According to TASK, Cu2Al2TeSe3 (C2) has a theoretical TASK band gap indirectness (E$_{dir}$ − E$_g$) of 0.00 eV.